- SrCuCmS3 (Cmcm): DFT-r2SCAN total moment μ_tot 0.00 μB per formula unit
- Cm2PN4 (Pnma): DFT-r2SCAN total moment μ_tot 13 μB per formula unit, magnetization 1.69 T, spin polarisation P(EF) 100 %
- Ca2NiMnCm2O8 (Cm, #8): r2SCAN+U total moment μ_tot 0.00 μB per formula unit